{"formula": "sulfur (S)", "sg": "P3_221, trigonal", "xc": "r2SCAN+rVV10", "vibrational entropy (50 K) [J/(mol K)]": 4.9, "vibrational entropy (100 K) [J/(mol K)]": 11.9, "vibrational entropy (200 K) [J/(mol K)]": 22.9, "vibrational entropy (298 K) [J/(mol K)]": 31.1, "vibrational entropy (600 K) [J/(mol K)]": 47.3, "vibrational entropy (1000 K) [J/(mol K)]": 59.7, "observed": "S (orthorhombic, Fddd): standard entropy = 31.8 J/(mol K) (298.15 K)"}
{"formula": "Cu2CdSnTeSe3", "sg": "Cm, monoclinic", "xc": "r2SCAN+rVV10", "vibrational entropy (50 K) [J/(mol K)]": 56.8, "vibrational entropy (100 K) [J/(mol K)]": 137.6, "vibrational entropy (200 K) [J/(mol K)]": 253.6, "vibrational entropy (298 K) [J/(mol K)]": 328.8, "vibrational entropy (600 K) [J/(mol K)]": 465.6, "vibrational entropy (1000 K) [J/(mol K)]": 566.4}
{"formula": "RbV(SO4)2", "sg": "R-3", "xc": "r2SCAN+U", "vibrational entropy (50 K) [J/(mol K)]": 25, "vibrational entropy (100 K) [J/(mol K)]": 72, "vibrational entropy (200 K) [J/(mol K)]": 157, "vibrational entropy (298 K) [J/(mol K)]": 227, "vibrational entropy (600 K) [J/(mol K)]": 386, "vibrational entropy (1000 K) [J/(mol K)]": 526}
{"formula": "Zr3V3C", "sg": "Fd-3m, cubic", "xc": "DFT (r2SCAN)", "vibrational entropy (50 K) [J/(mol K)]": 15.4, "vibrational entropy (100 K) [J/(mol K)]": 62.3, "vibrational entropy (200 K) [J/(mol K)]": 146.3, "vibrational entropy (298 K) [J/(mol K)]": 206.5, "vibrational entropy (600 K) [J/(mol K)]": 322.0, "vibrational entropy (1000 K) [J/(mol K)]": 409.5}
{"formula": "chalcopyrite CdSiSb2", "xc": "r2SCAN+rVV10", "vibrational entropy (50 K) [J/(mol K)]": 28.4, "vibrational entropy (100 K) [J/(mol K)]": 64.8, "vibrational entropy (200 K) [J/(mol K)]": 118.4, "vibrational entropy (298 K) [J/(mol K)]": 154.4, "vibrational entropy (600 K) [J/(mol K)]": 221.6, "vibrational entropy (1000 K) [J/(mol K)]": 272.0}
{"formula": "lithium vanadium pyrophosphate (LiVP2O7)", "sg": "P2_1, monoclinic", "xc": "r2SCAN+U", "vibrational entropy (100 K) [J/(mol K)]": 32, "vibrational entropy (200 K) [J/(mol K)]": 97, "vibrational entropy (298 K) [J/(mol K)]": 157, "vibrational entropy (600 K) [J/(mol K)]": 302, "vibrational entropy (1000 K) [J/(mol K)]": 429}
{"formula": "beta-MgMoO4", "sg": "C2/m", "xc": "DFT (r2SCAN)", "vibrational entropy (50 K) [J/(mol K)]": 9.0, "vibrational entropy (100 K) [J/(mol K)]": 30.6, "vibrational entropy (200 K) [J/(mol K)]": 78.0, "vibrational entropy (298 K) [J/(mol K)]": 117.6, "vibrational entropy (600 K) [J/(mol K)]": 204.0, "vibrational entropy (1000 K) [J/(mol K)]": 275.4, "observed": "standard entropy = 118.8 J/(mol K) (298 K)"}
{"formula": "BaSn3O4", "sg": "P-62c, hexagonal", "xc": "DFT (r2SCAN)", "vibrational entropy (50 K) [J/(mol K)]": 29.6, "vibrational entropy (100 K) [J/(mol K)]": 82.4, "vibrational entropy (200 K) [J/(mol K)]": 168.8, "vibrational entropy (298 K) [J/(mol K)]": 233.6, "vibrational entropy (600 K) [J/(mol K)]": 360.8, "vibrational entropy (1000 K) [J/(mol K)]": 460.0}
{"formula": "Ba2Ru3O10", "sg": "C2/m, monoclinic", "xc": "DFT (r2SCAN)", "vibrational entropy (50 K) [J/(mol K)]": 27, "vibrational entropy (100 K) [J/(mol K)]": 90, "vibrational entropy (200 K) [J/(mol K)]": 216, "vibrational entropy (298 K) [J/(mol K)]": 321, "vibrational entropy (600 K) [J/(mol K)]": 548, "vibrational entropy (1000 K) [J/(mol K)]": 730}
{"formula": "HoBi2O4I", "sg": "P4/mmm, tetragonal", "xc": "DFT (r2SCAN)", "vibrational entropy (50 K) [J/(mol K)]": 32.0, "vibrational entropy (100 K) [J/(mol K)]": 85.6, "vibrational entropy (200 K) [J/(mol K)]": 172.0, "vibrational entropy (298 K) [J/(mol K)]": 236.0, "vibrational entropy (600 K) [J/(mol K)]": 364.8, "vibrational entropy (1000 K) [J/(mol K)]": 464.0}
{"formula": "CaYAuTe3", "sg": "P21/m", "xc": "r2SCAN+rVV10", "vibrational entropy (50 K) [J/(mol K)]": 60.0, "vibrational entropy (100 K) [J/(mol K)]": 129.6, "vibrational entropy (200 K) [J/(mol K)]": 222.0, "vibrational entropy (298 K) [J/(mol K)]": 279.6, "vibrational entropy (600 K) [J/(mol K)]": 382.8, "vibrational entropy (1000 K) [J/(mol K)]": 459.0}
{"formula": "Ba2CaCu2ZnO6", "sg": "P4/mmm, tetragonal", "xc": "DFT (r2SCAN)", "vibrational entropy (50 K) [J/(mol K)]": 28, "vibrational entropy (100 K) [J/(mol K)]": 95, "vibrational entropy (200 K) [J/(mol K)]": 221, "vibrational entropy (298 K) [J/(mol K)]": 316, "vibrational entropy (600 K) [J/(mol K)]": 506, "vibrational entropy (1000 K) [J/(mol K)]": 655}
{"formula": "RbCuBr3", "sg": "I4/mmm, tetragonal", "xc": "r2SCAN+rVV10", "vibrational entropy (50 K) [J/(mol K)]": 54.5, "vibrational entropy (100 K) [J/(mol K)]": 118.0, "vibrational entropy (200 K) [J/(mol K)]": 195.5, "vibrational entropy (298 K) [J/(mol K)]": 244.0, "vibrational entropy (600 K) [J/(mol K)]": 330.0, "vibrational entropy (1000 K) [J/(mol K)]": 393.5}
{"formula": "LaCoC2", "sg": "Cc", "xc": "DFT (r2SCAN)", "vibrational entropy (50 K) [J/(mol K)]": 5.6, "vibrational entropy (100 K) [J/(mol K)]": 22.8, "vibrational entropy (200 K) [J/(mol K)]": 56.4, "vibrational entropy (298 K) [J/(mol K)]": 84.0, "vibrational entropy (600 K) [J/(mol K)]": 142.4, "vibrational entropy (1000 K) [J/(mol K)]": 190.4}
{"formula": "Mn7F16", "sg": "R-3, rhombohedral", "xc": "r2SCAN+U", "vibrational entropy (50 K) [J/(mol K)]": 48, "vibrational entropy (100 K) [J/(mol K)]": 163, "vibrational entropy (200 K) [J/(mol K)]": 400, "vibrational entropy (298 K) [J/(mol K)]": 586, "vibrational entropy (600 K) [J/(mol K)]": 957, "vibrational entropy (1000 K) [J/(mol K)]": 1244}
{"formula": "CaCu4P2", "sg": "P4_2/mnm, tetragonal", "xc": "DFT (r2SCAN)", "vibrational entropy (50 K) [J/(mol K)]": 16.1, "vibrational entropy (100 K) [J/(mol K)]": 65.8, "vibrational entropy (200 K) [J/(mol K)]": 154.0, "vibrational entropy (298 K) [J/(mol K)]": 215.6, "vibrational entropy (600 K) [J/(mol K)]": 333.2, "vibrational entropy (1000 K) [J/(mol K)]": 421.4}
{"formula": "NaC6O2Br4", "sg": "P2_1/c, monoclinic", "xc": "r2SCAN+rVV10", "vibrational entropy (50 K) [J/(mol K)]": 47, "vibrational entropy (100 K) [J/(mol K)]": 112, "vibrational entropy (200 K) [J/(mol K)]": 214, "vibrational entropy (298 K) [J/(mol K)]": 292, "vibrational entropy (600 K) [J/(mol K)]": 463, "vibrational entropy (1000 K) [J/(mol K)]": 610}
{"formula": "Ba2SiSe4", "sg": "P2_1/m, monoclinic", "xc": "r2SCAN+rVV10", "vibrational entropy (50 K) [J/(mol K)]": 51.1, "vibrational entropy (100 K) [J/(mol K)]": 123.2, "vibrational entropy (200 K) [J/(mol K)]": 220.5, "vibrational entropy (298 K) [J/(mol K)]": 283.5, "vibrational entropy (600 K) [J/(mol K)]": 401.8, "vibrational entropy (1000 K) [J/(mol K)]": 490.0}
{"formula": "Na2Mn(SO4)2·4H2O", "sg": "P2_1/c, monoclinic", "xc": "r2SCAN+U", "vibrational entropy (50 K) [J/(mol K)]": 32, "vibrational entropy (100 K) [J/(mol K)]": 115, "vibrational entropy (200 K) [J/(mol K)]": 268, "vibrational entropy (298 K) [J/(mol K)]": 392, "vibrational entropy (600 K) [J/(mol K)]": 680, "vibrational entropy (1000 K) [J/(mol K)]": 938}
{"formula": "NiP2S6", "sg": "C2, monoclinic", "xc": "r2SCAN+rVV10", "vibrational entropy (50 K) [J/(mol K)]": 17.1, "vibrational entropy (100 K) [J/(mol K)]": 62.1, "vibrational entropy (200 K) [J/(mol K)]": 151.2, "vibrational entropy (298 K) [J/(mol K)]": 221.4, "vibrational entropy (600 K) [J/(mol K)]": 363.6, "vibrational entropy (1000 K) [J/(mol K)]": 474.3}
{"formula": "CdIn2S4", "sg": "Fd-3m", "xc": "DFT (r2SCAN)", "vibrational entropy (50 K) [J/(mol K)]": 28.7, "vibrational entropy (100 K) [J/(mol K)]": 79.8, "vibrational entropy (200 K) [J/(mol K)]": 167.3, "vibrational entropy (298 K) [J/(mol K)]": 228.9, "vibrational entropy (600 K) [J/(mol K)]": 345.8, "vibrational entropy (1000 K) [J/(mol K)]": 434.0, "observed": "standard entropy = 242.1 J/(mol K) (spinel, 298 K, heat capacity integration)"}
{"formula": "copper(I) sulfate (Cu2SO4)", "sg": "C2/c, monoclinic", "xc": "DFT (r2SCAN)", "vibrational entropy (50 K) [J/(mol K)]": 23.8, "vibrational entropy (100 K) [J/(mol K)]": 60.2, "vibrational entropy (200 K) [J/(mol K)]": 118.3, "vibrational entropy (298 K) [J/(mol K)]": 163.1, "vibrational entropy (600 K) [J/(mol K)]": 260.4, "vibrational entropy (1000 K) [J/(mol K)]": 343.0, "observed": "Cu2SO4 (Fddd): standard entropy = 43.6 cal/(mol K) (298 K)"}
{"formula": "La2ZnSe4", "sg": "Fd-3m", "xc": "r2SCAN+rVV10", "vibrational entropy (50 K) [J/(mol K)]": 46.9, "vibrational entropy (100 K) [J/(mol K)]": 122.5, "vibrational entropy (200 K) [J/(mol K)]": 228.2, "vibrational entropy (298 K) [J/(mol K)]": 294.7, "vibrational entropy (600 K) [J/(mol K)]": 415.1, "vibrational entropy (1000 K) [J/(mol K)]": 503.3}
{"formula": "Al2CrS4", "sg": "P-1, triclinic", "xc": "DFT (r2SCAN)", "vibrational entropy (50 K) [J/(mol K)]": 11.9, "vibrational entropy (100 K) [J/(mol K)]": 43.4, "vibrational entropy (200 K) [J/(mol K)]": 114.8, "vibrational entropy (298 K) [J/(mol K)]": 171.5, "vibrational entropy (600 K) [J/(mol K)]": 284.9, "vibrational entropy (1000 K) [J/(mol K)]": 372.4}
{"formula": "CsK2PdF5", "sg": "P4/mbm, tetragonal", "xc": "DFT (r2SCAN)", "vibrational entropy (50 K) [J/(mol K)]": 41.4, "vibrational entropy (100 K) [J/(mol K)]": 115.2, "vibrational entropy (200 K) [J/(mol K)]": 228.6, "vibrational entropy (298 K) [J/(mol K)]": 306.9, "vibrational entropy (600 K) [J/(mol K)]": 455.4, "vibrational entropy (1000 K) [J/(mol K)]": 567.9}
{"formula": "Hg2NpO4", "sg": "P-1", "xc": "r2SCAN+rVV10", "vibrational entropy (50 K) [J/(mol K)]": 44.1, "vibrational entropy (100 K) [J/(mol K)]": 91.7, "vibrational entropy (200 K) [J/(mol K)]": 166.6, "vibrational entropy (298 K) [J/(mol K)]": 221.9, "vibrational entropy (600 K) [J/(mol K)]": 333.2, "vibrational entropy (1000 K) [J/(mol K)]": 420.0}
{"formula": "defect-spinel aluminum sulfide (Al2S3)", "xc": "DFT (r2SCAN)", "vibrational entropy (50 K) [J/(mol K)]": 4.5, "vibrational entropy (100 K) [J/(mol K)]": 23.0, "vibrational entropy (200 K) [J/(mol K)]": 69.5, "vibrational entropy (298 K) [J/(mol K)]": 109.0, "vibrational entropy (600 K) [J/(mol K)]": 188.5, "vibrational entropy (1000 K) [J/(mol K)]": 251.0, "observed": "Al2S3 (P61): standard entropy = 116.9 J/(mol K) (single crystal, 298 K)"}
{"formula": "SrAl2C2", "sg": "P-3m1", "xc": "DFT (r2SCAN)", "vibrational entropy (50 K) [J/(mol K)]": 4.0, "vibrational entropy (100 K) [J/(mol K)]": 17.5, "vibrational entropy (200 K) [J/(mol K)]": 52.5, "vibrational entropy (298 K) [J/(mol K)]": 85.0, "vibrational entropy (600 K) [J/(mol K)]": 159.0, "vibrational entropy (1000 K) [J/(mol K)]": 219.5}
{"formula": "Ag2GaAlS4", "sg": "I-4, tetragonal", "xc": "DFT (r2SCAN)", "vibrational entropy (50 K) [J/(mol K)]": 44.8, "vibrational entropy (100 K) [J/(mol K)]": 101.6, "vibrational entropy (200 K) [J/(mol K)]": 194.4, "vibrational entropy (298 K) [J/(mol K)]": 261.6, "vibrational entropy (600 K) [J/(mol K)]": 392.8, "vibrational entropy (1000 K) [J/(mol K)]": 492.8}
{"formula": "Zr3Al2", "sg": "P42/mnm", "xc": "DFT (r2SCAN)", "vibrational entropy (50 K) [J/(mol K)]": 13.5, "vibrational entropy (100 K) [J/(mol K)]": 48.0, "vibrational entropy (200 K) [J/(mol K)]": 110.0, "vibrational entropy (298 K) [J/(mol K)]": 153.5, "vibrational entropy (600 K) [J/(mol K)]": 237.0, "vibrational entropy (1000 K) [J/(mol K)]": 300.0}
{"formula": "RbVSe2", "sg": "Fddd, orthorhombic", "xc": "r2SCAN+rVV10", "vibrational entropy (50 K) [J/(mol K)]": 34.4, "vibrational entropy (100 K) [J/(mol K)]": 75.6, "vibrational entropy (200 K) [J/(mol K)]": 131.6, "vibrational entropy (298 K) [J/(mol K)]": 168.0, "vibrational entropy (600 K) [J/(mol K)]": 235.6, "vibrational entropy (1000 K) [J/(mol K)]": 286.4}
{"formula": "Cu2ZnSnS4", "sg": "Pmn21", "xc": "DFT (r2SCAN)", "vibrational entropy (50 K) [J/(mol K)]": 30.4, "vibrational entropy (100 K) [J/(mol K)]": 87.2, "vibrational entropy (200 K) [J/(mol K)]": 184.0, "vibrational entropy (298 K) [J/(mol K)]": 253.6, "vibrational entropy (600 K) [J/(mol K)]": 385.6, "vibrational entropy (1000 K) [J/(mol K)]": 486.4}